First-principles data

Cr11O15Cl3 [R-3] was studied in r2SCAN+U+rVV10, where its maximum local moment m_max equals 2.43 Bohr magnetons, its μ_0M_s equals 0.00 T and its magnetic energy difference ΔE = E_other − EFM (lowest-energy other order) equals -46 meV per magnetic atom.